DFT results

r2SCAN+rVV10 run on NpHIBr (R3m), 237Np Mössbauer spectrum finished: isomer shift at Np nuclei (NpAl₂ standard) = 29 mm/s
r2SCAN meta-GGA run on orthorhombic strontium zinc neptunium sulfide (Sr₂ZnNpS₅) (Cmc2₁), Np-237 Mossbauer data finished: isomer shift at Np nuclei (NpAl₂ standard) = -3 mm/s